crystal	symmetry	functional	effective mass of electrons [m_0]
La2NiMnO6	P21/c	r2SCAN+U	1.30
FrLuMnSe3	Cmcm	r2SCAN+rVV10	2.10